{"formula": "CsRbF2", "sg": "Fd-3m", "xc": "r2SCAN", "conventional cell volume [Å³]": 1580, "number of formula units Z": 16}
{"formula": "TiMoN", "sg": "P4/nmm, #129", "xc": "optB88-vdW", "conventional cell volume [Å³]": 72.05, "number of formula units Z": 2}
{"formula": "CsZn₂BO₃Cl₂", "sg": "R32, #155", "xc": "LDA", "conventional cell volume (hexagonal axes) [Å³]": 586.3, "number of atoms in the cell": 27}
{"formula": "K4PbI6", "sg": "Pbam", "xc": "PBEsol", "conventional cell volume (Z = 2) [Å³]": 892.2}
{"formula": "Mo3Mn3C", "sg": "Fd-3m", "xc": "r2SCAN", "conventional cell volume [Å³]": 1449, "number of atoms in the cell": 112}
{"formula": "V₁₃Ni₃", "sg": "P4/mmm, #123", "xc": "LDA", "conventional cell volume [Å³]": 193.7, "number of formula units Z": 1}
{"formula": "TaW₃", "sg": "Ama2, #40", "xc": "PET-MAD-S 1.6 (machine-learned potential)", "conventional cell volume [Å³]": 266.6, "number of formula units Z": 4, "volume per atom [Å³]": 16.66}
{"formula": "MgNi₂O₄", "sg": "P4₁22, #91", "xc": "r²SCAN+U", "conventional cell volume [Å³]": 277.8, "number of formula units Z": 4}
{"formula": "CoPtNi₂", "sg": "Pmmm, #47", "xc": "MACE-MPA-0 (machine-learned potential)", "conventional cell volume [Å³]": 49.24, "number of formula units Z": 1}
{"formula": "K₂ZnTe₂", "sg": "Ibam, #72", "xc": "r²SCAN+rVV10", "conventional cell volume (Z = 4) [Å³]": 696.2}
{"formula": "Ba2LaRh", "sg": "R3m", "xc": "r2SCAN", "conventional cell volume (hexagonal axes) [Å³]": 531.0, "number of formula units Z": 3}
{"formula": "LaInSn₂", "sg": "P4/mmm, #123", "xc": "r2SCAN", "conventional cell volume (4 atoms) [Å³]": 109.8}
{"formula": "Cs₂AgYBr₄Cl₂", "sg": "I4/mmm, #139", "xc": "r²SCAN+rVV10", "conventional cell volume [Å³]": 663.6, "number of atoms in the cell": 20, "volume per atom [Å³]": 33.18}
{"formula": "GdZnIn", "sg": "P6₃/mmc, #194", "xc": "r2SCAN", "conventional cell volume (Z = 2) [Å³]": 137.5, "volume per atom [Å³]": 22.91}
{"formula": "Ca₃SnSe₄", "sg": "P4/mmm, #123", "xc": "r2SCAN", "conventional cell volume [Å³]": 212.4, "number of formula units Z": 1, "volume per atom [Å³]": 26.55}
{"formula": "Ta₂Nb₃VGe₄", "sg": "Amm2, #38", "xc": "PBEsol", "conventional cell volume [Å³]": 318.2, "number of atoms in the cell": 20}